PET-OMAD-S (machine-learned potential) predicts that RhNb3 (P4/mmm) has a unit cell volume (Z = 1) of 65.83 Å³.